First-principles data

CuPt-ordered InAs$_{0.5}$P$_{0.5}$, Tm$_{In}$ defect, site 3a at 0 0 0.5, in the growth that favours it most by r2SCAN+rVV10 with HSE06 band edges → formation energy for E$_F$ in the middle of the band gap 1.65 eV
HgCd$_2$Te$_3$ [Cmc2$_1$, orthorhombic], V$_{Cd}$ defect, in the growth that favours it most by r2SCAN+rVV10 with HSE06 band edges (remark: further charges may be stable) → formation energy for E$_F$ in the middle of the band gap 1.01 eV
ordered In$_{0.25}$Ga$_{0.75}$N [P3m1, trigonal], V$_{In}$ defect, in equilibrium with the phases into which the crystal would decompose by r2SCAN with HSE06 band edges (remark: further charges may be stable) → formation energy for E$_F$ in the middle of the band gap 3.47 eV
CsNaTe [P4/nmm], N on Te's site, in the growth that favours it most by r2SCAN+rVV10 with HSE06 band edges → formation energy for E$_F$ in the middle of the band gap 2.74 eV
RbZn$_4$(BO$_3$)$_3$ [P2/c, monoclinic], V$_{Zn}$ defect, site 4g at 0.49 0.15 0.12, in the growth that favours it most by r2SCAN with HSE06 band edges (remark: further charges may be stable) → formation energy for E$_F$ in the middle of the band gap 2.13 eV
K4Er3ScO8 [R-3m], K on Er's site, in the growth that favours it most by r2SCAN with HSE06 band edges (remark: further charges may be stable) → formation energy for E$_F$ in the middle of the band gap -0.07 eV
LiNb$_6$Cl$_{19}$ [Pmma, orthorhombic], Br$_{Cl}$ defect, site 2f at 0.25 0.5 0.58, in the growth that favours it most by r2SCAN+rVV10 with HSE06 band edges → formation energy for E$_F$ in the middle of the band gap 0.11 eV
Ge$_2$S$_3$ [Pnma, orthorhombic], H$_{i}$ defect, in the growth that favours it most by r2SCAN+rVV10 with HSE06 band edges (remark: further charges may be stable) → formation energy for E$_F$ in the middle of the band gap 0.93 eV
Lu3Ga5O12 [Ia-3d], N on O's site, in the growth that favours it most by r2SCAN with HSE06 band edges → formation energy for E$_F$ in the middle of the band gap 2.60 eV
In2Te2Se [Cc], Se on Te's site, site 4a at 0.15 0.28 0.9, in the growth that favours it most by r2SCAN+rVV10 with HSE06 band edges → formation energy for E$_F$ in the middle of the band gap 0.04 eV
KBi$_2$CuS$_4$ [Cmc2$_1$, orthorhombic], V$_{S}$ defect, site 4a at 0 0.43 0.01, in the growth that favours it most by r2SCAN with HSE06 band edges (remark: further charges may be stable) → formation energy for E$_F$ in the middle of the band gap 0.97 eV
Cs$_3$Pr$_2$PmS$_6$ [C2/m, monoclinic], Zr$_{Pr}$ defect, in the growth that favours it most by r2SCAN+rVV10 with HSE06 band edges (remark: further charges may be stable) → formation energy for E$_F$ in the middle of the band gap -0.44 eV
ScTiSbO6 [P-31c], Ti on Sc's site, in the growth that favours it most by r2SCAN with HSE06 band edges → formation energy for E$_F$ in the middle of the band gap 0.17 eV
SI$_2$O$_6$ (iodosyl sulfate) [C2/c, monoclinic], H$_{i}$ defect, in equilibrium with the phases into which the crystal would decompose by r2SCAN+rVV10 with HSE06 band edges → formation energy for E$_F$ in the middle of the band gap 1.10 eV
SrCuTeF [P4/nmm, tetragonal], I$_{Te}$ defect, in the growth that favours it most by r2SCAN with HSE06 band edges → formation energy for E$_F$ in the middle of the band gap 1.75 eV
YOF (yttrium oxyfluoride) [P2$_1$/c, monoclinic], V$_{O}$ defect, in the growth that favours it most by r2SCAN with HSE06 band edges (remark: further charges may be stable) → formation energy for E$_F$ in the middle of the band gap -0.43 eV
wurtzite cadmium selenide, As$_{Se}$ defect, in the growth that favours it most by r2SCAN+rVV10 with HSE06 band edges → formation energy for E$_F$ in the middle of the band gap 0.97 eV
high-barium disilicate, Al$_{Si}$ defect, site 8f at 0.24 0.38 0.18, in the growth that favours it most by r2SCAN with HSE06 band edges → formation energy for E$_F$ in the middle of the band gap 0.65 eV
Zr$_3$Sn$_2$Se$_8$ [C2/m, monoclinic], Sn$_{Zr}$ defect, site 2a at 0 0 0, in the growth that favours it most by r2SCAN+rVV10 with HSE06 band edges (remark: further charges may be stable) → formation energy for E$_F$ in the middle of the band gap 0.30 eV
ordered Cu$_3$Ta$_{0.5}$Nb$_{0.5}$Se$_4$ [F$\bar{4}$3m, cubic], Cu$_{Nb}$ defect, in the growth that favours it most by r2SCAN with HSE06 band edges → formation energy for E$_F$ in the middle of the band gap 1.00 eV
CsTmZnSe3 [Cmcm], Cs vacancy, in the growth that favours it most by r2SCAN+rVV10 with HSE06 band edges (remark: further charges may be stable) → formation energy for E$_F$ in the middle of the band gap 0.02 eV
Y$_4$Al$_2$O$_9$ (yttrium aluminum monoclinic) [P2$_1$/c, monoclinic], Si$_{Al}$ defect, site 4e at 0.46 0.17 0.12, in the growth that favours it most by r2SCAN with HSE06 band edges (remark: further charges may be stable) → formation energy for E$_F$ in the middle of the band gap -1.37 eV
ordered CuAlTe$_{0.5}$Se$_{1.5}$ [C2, monoclinic], F$_{Te}$ defect, in the growth that favours it most by r2SCAN with HSE06 band edges → formation energy for E$_F$ in the middle of the band gap 2.24 eV
MgGeTe$_2$ [R$\bar{3}$m, rhombohedral], Mg$_{Ge}$ defect, in the growth that favours it most by r2SCAN+rVV10 with HSE06 band edges (remark: Its formation energy is below zero at every Fermi level, so either the crystal takes up this defect in bulk, or a competing phase that would limit it isn't listed) → formation energy for E$_F$ in the middle of the band gap -0.46 eV
YBiO$_4$ [P2/c, monoclinic], Dy$_{Y}$ defect, in equilibrium with the phases into which the crystal would decompose by r2SCAN with HSE06 band edges → formation energy for E$_F$ in the middle of the band gap 0.06 eV
ordered AgCd$_{0.5}$Zn$_{1.5}$GaS$_4$ [P1, triclinic], Nd$_{Cd}$ defect, in the growth that favours it most by r2SCAN with HSE06 band edges → formation energy for E$_F$ in the middle of the band gap 1.24 eV
BaHf(BO$_3$)$_2$ [R$\bar{3}$c, rhombohedral], V$_{O}$ defect, in the growth that favours it most by r2SCAN with HSE06 band edges (remark: further charges may be stable) → formation energy for E$_F$ in the middle of the band gap 1.44 eV
RuGa2 [Fddd], B on Ga's site, in the growth that favours it most by r2SCAN with HSE06 band edges → formation energy for E$_F$ in the middle of the band gap 1.57 eV
Ag$_2$CuAsS$_4$ [I$\bar{4}$, tetragonal], V$_{Ag}$ defect, site 2c at 0 0.5 0.25, in the growth that favours it most by r2SCAN with HSE06 band edges → formation energy for E$_F$ in the middle of the band gap 0.30 eV
ScSbSe$_3$ [P2$_1$/m, monoclinic], Mg$_{Sc}$ defect, in the growth that favours it most by r2SCAN+rVV10 with HSE06 band edges → formation energy for E$_F$ in the middle of the band gap -0.47 eV
Li2B6O9F2 [Cc], Be on B's site, site 4a at 0.04 0.37 0.6, in the growth that favours it most by r2SCAN with HSE06 band edges (remark: further charges may be stable) → formation energy for E$_F$ in the middle of the band gap 0.68 eV
scheelite-type calcium selenate, Li$_{Ca}$ defect, in equilibrium with the phases into which the crystal would decompose by r2SCAN with HSE06 band edges → formation energy for E$_F$ in the middle of the band gap 1.00 eV